DFT results

BaCaSiS4 (space group P21/m, #11), n-type conduction; r2SCAN+SOC; thermopower at 600 K for a doping level of 1e+18 cm⁻³ -564 μV/K; thermopower at 600 K for a doping level of 1e+19 cm⁻³ -367 μV/K; thermopower at 600 K for a doping level of 1e+20 cm⁻³ -181 μV/K; thermopower at 600 K for a doping level of 1e+21 cm⁻³ -56 μV/K